When orthorhombic perovskite BaPuO$_{3}$ is calculated with r²SCAN+U, the mean Bader charge (Ba) is 1.57 e, the mean Bader charge (Pu) is 2.40 e and the mean Bader charge (O) is -1.32 e. We ran HSE on Ca$_{2}$CuCoN$_{2}$ [Pmmm] and found that its calculated band gap is 1.3 eV. We ran GGA-PBEsol on BeMg$_{2}$Zn$_{2}$Te$_{5}$ [R3m] and found that its lowest optical phonon at the zone centre (negative if imaginary) is 24.66 cm⁻¹, its mean electronic relative permittivity is 7.294 and its long-wavelength refractive index (mean over directions) is 2.701. We ran r²SCAN on Y$_{4}$Rh$_{7}$Sb$_{6}$ [Im$\bar{3}$m] and found that its shear modulus is 60 GPa and its Young's modulus is 155 GPa. We ran HSE on the Sr$_{2}$Ca$_{2}$Mg (110) surface [I4/mmm] (8.8 Å thin film) and found that its calculated band gap is 0.0 eV. We ran r²SCAN on BeZnGeTe$_{4}$ [I$\bar{4}$] and found that its lowest optical phonon at the zone centre (negative if imaginary) is 64.19 cm⁻¹. We ran r²SCAN on MgIr2Ga2 [P4/mbm] and found that its formation energy is -0.5 eV per atom. We ran r²SCAN on Na3NiH5 [Cmcm] and found that its strongest infrared line is 1674 cm-1, its strongest infrared line's intensity is 2255 km/mol, its total infrared intensity is 7369 km/mol and its highest polar longitudinal frequency is 1901 cm-1. When BaGaAl$_{3}$ [I4mm] is calculated with r²SCAN, the electrons per atom (filled shells, Ba 5p) is 5.9, the band centre from the Fermi level (filled shells, Ba 5p) is -13.70 eV, the electrons per atom (filled shells, Ga 4s) is 1.1, the band centre from the Fermi level (filled shells, Ga 4s) is -6.83 eV, the electrons per atom (filled shells, Ga 4p) is 2.6 and the band centre from the Fermi level (filled shells, Ga 4p) is -2.89 eV. When the CaWO$_{4}$ (010) surface [P2/c] is calculated with r²SCAN+U, the surface energy is 0.4 J/m². When Pt$_{5}$LiAg$_{2}$ [I4/mmm] (biaxially strained by +1.5% in the (001) plane) is calculated with r²SCAN, the density of states within about 0.2 eV of the Fermi level is 0.584 states/eV per atom, the energy relative to the unstrained cell is 4.928 meV/atom and the mean in-plane stress, positive in tension is 3.452 GPa. We ran r²SCAN on La$_{2}$RhGa$_{5}$ [Cmcm] and found that its formation energy is -0.7 eV per atom. We ran r²SCAN on ScHf$_{4}$TaGe$_{4}$ [P4/m] and found that its net magnetic moment is 0.1 μB per atom. When K$_{3}$LaEr$_{2}$S$_{6}$ [C2/m] is calculated with r²SCAN+rVV10, the formation energy is -2.2 eV per atom. We ran r²SCAN on the Mo$_{3}$Pd$_{2}$N (111) surface [P4$_{1}$32] (terminated by Pd over Mo$_{3}$N) and found that its work function is 4.1 eV. We ran r²SCAN+rVV10 on the Co$_{2}$AlRh$_{3}$S$_{8}$ (10$\bar{1}$1) surface [R3m] and found that its surface energy is 1.1 J/m².